{"compound": "SnBaLi2Se4", "space_group": "I-42m, No. 121", "method": "G0W0@r2SCAN (with r2SCAN's spin-orbit coupling added)", "theoretical min. direct gap (G0W0, incl. SOC) [eV]": 3.28, "theoretical ΔEg (direct minus fundamental, SOC-corrected G0W0) [eV]": 0.00}